First-principles data

formula; system; method; phonon frequency at which cumulative κ_lat reaches 50% of the total [cm^-1]; phonon frequency at which cumulative κ_lat reaches 90% of the total [cm^-1]
B-divanadium pentoxide; for T = 300 K; r2SCAN; 101; 323